Formula & Space group & Theory & Result \\
\hline
La2NiRu3 & R-3m, rhombohedral & r2SCAN & shear modulus G 27.6 GPa; Young modulus 77.8 GPa; transverse contraction ratio 0.41; density ρ 9.73 g/cc; bulk modulus of elasticity 139 GPa; A_U 1.1 \\
BaCoO2 & P3_121, trigonal & r²SCAN+U & shear modulus G 31.6 GPa; Young modulus 84.9 GPa; transverse contraction ratio 0.34; density ρ 5.63 g/cc; bulk modulus of elasticity 90.7 GPa; A_U 0.08 \\
CuHfF7 & P2_1, monoclinic & r²SCAN+rVV10 & shear modulus G 60 GPa; Young modulus 139 GPa \\
CaFeRuAs2 & I-4m2, tetragonal & r2SCAN & shear modulus G 21.4 GPa; Young modulus 58.8 GPa; transverse contraction ratio 0.38; density ρ 6.23 g/cc; bulk modulus of elasticity 76.9 GPa; A_U 2.0 \\
NaMgAu5 & I-4m2 & r2SCAN & shear modulus G 31 GPa; Young modulus 83 GPa \\
CaSb2Te4 & R-3m, rhombohedral & r²SCAN+rVV10 & shear modulus G 20 GPa; Young modulus 50 GPa \\
Ti3ZnGa6Al2 & P4/mmm, tetragonal & r2SCAN & shear modulus G 61 GPa; Young modulus 155 GPa \\
Pt2ZrIn & Fm-3m, cubic & r2SCAN & shear modulus G 23.1 GPa; Young modulus 66.3 GPa; transverse contraction ratio 0.44; density ρ 13.7 g/cc; bulk modulus of elasticity 174 GPa; A_U 4.9 \\